Within optB88-vdW, KPbCl3 (space group Pm-3m) is found to have a volume of the unit cell of 182.4 Å³ and a number of formula units Z of 1.